formula	space group	case	functional	remark	result
SnPd3Mg2	P-3m1	-	PET-OMAD-S (machine-learned potential)	-	lowest ω_opt(Γ) (< 0 if imaginary) 81.04 cm⁻¹
W(100) contact to ML Bi2Te3	-	-	r2SCAN+rVV10	the sheet didn't stay whole	unrelaxed W_sep 4.01 J/m²; vertical distance between the monolayer and the surface 1.86 angstrom; contact work function 4.20 eV; vacuum-level shift ΔE_vac upon sheet adsorption 0.234 eV
PtSr2Ge2	C2/m	-	r2SCAN meta-GGA	-	DOS(EF) (with SOC) 0.36 per eV per atom
P4/mmm MnPt(001) on Fmmm Rb2P3(011)	-	-	r2SCAN+rVV10	this method failed a lab check: work of separation	ideal work of separation (W_sep) 1.67 J/m²
Cu(001) on HfGeO4(001) (scheelite structure)	-	-	r2SCAN+rVV10 with HSE06 band edges	-	electron barrier height 1.72 eV
orthorhombic Np	-	-	time-dependent r2SCAN	-	main EELS peak energy (TDDFT) 35.5 eV
TlH4Cl	C2/m	-	r2SCAN+rVV10	-	electron band mass 0.64 m_0
Y2S3(10-1) on SrTiO3(100)	-	-	r2SCAN+rVV10	-	ideal work of separation (W_sep) 1.09 J/m²; shortest interatomic distance across the interface 2.24 angstrom; potential step due to the interface dipole 1.73 eV
α-quartz SiO2	P3221	O_i–O_i	HSE06 hybrid DFT	-	binding energy of the complex (positive if bound) for O_i^{0} + O_i^{+1} -> (O_i–O_i)^{+1} 1.69 eV; binding energy of the complex (positive if bound) for O_i^{0} + O_i^{0} -> (O_i–O_i)^{0} 1.98 eV; binding energy of the complex (positive if bound) for O_i^{-1} + O_i^{0} -> (O_i–O_i)^{-1} 1.87 eV; binding energy of the complex (positive if bound) for O_i^{-1} + O_i^{-1} -> (O_i–O_i)^{-2} 0.77 eV
AuSr2Ba3	Immm	-	r2SCAN meta-GGA	-	logarithmic derivative of the magnetic moment with respect to volume 0.96; bulk modulus 11.8 GPa
CaNi4In	F-43m	-	r2SCAN meta-GGA	-	bulk modulus 123 GPa
ZnMg6CuO8	P4/mmm	-	r2SCAN+U	-	AFM–PM transition temperature TN 6.7 K; magnetic ordering temperature in the mean-field approximation 11 K; Weiss constant θ -20 K; magnon energy bandwidth 8.2 meV; spin-wave velocity along the fastest direction 5.2 km/s; minimum magnon velocity v_min 2.2 km/s
Ga4Ni4La3	I-43m	-	r2SCAN meta-GGA	-	highest magnetic moment on any atom 0.25 μB; net magnetization 0.07 T; absolute spin polarisation at the Fermi level 66 %; lowest energy among non-FM spin configurations, referenced to FM 7 meV per magnetic atom
Ga3In3Y2N8	P3m1	-	HSE06 hybrid DFT	-	atomic volume 15 Å³ per atom
Li2Sr2AsPO8	Amm2	-	r2SCAN+D3(BJ)	doubtful: it includes the strain energy of another functional's geometry	ΔEf -2.6 eV per atom
YSc4O	Cmcm	-	r2SCAN meta-GGA	-	ρλ product along the least favorable axis 28.7 ×10⁻¹⁶ Ω m²